First-principles data

crystal  symmetry  method  result
ReK3ClF6  P4/mbm, tetragonal  DFT (r2SCAN)  effective density of states at the valence band edge at 300 K 3.5e+21 cm⁻³; separation of the two highest valence bands in the VBM spin channel 0.00 eV; energy offset to the valence-band maximum of the other spin channel 2.15 eV
HgK4As2  R-3m, rhombohedral  GW (G0W0@r2SCAN)  calculated minimum direct band gap 1.93 eV; spectral weight of the quasiparticle peak at the VBM 0.73; Z_CBM 0.79; calculated energy gap including spin-orbit interaction 1.85 eV; calculated min. direct gap (incl. SOC) 1.85 eV
SnTe2  I4/mcm  DFT (PBEsol)  bulk modulus B 45 GPa
orthorhombic SiP  Cmc2_1, orthorhombic  r2SCAN+rVV10  electron effective mass parallel to the layers 0.42 m_e; electron effective mass mn* (density of states) 1.3 m_e; effective density of states at the conduction band edge at 300 K 3.7e+19 cm⁻³; ΔE to next CB 0.01 eV; valence-band hole effective mass 1.2 m_e; in-plane mh* 1.7 m_e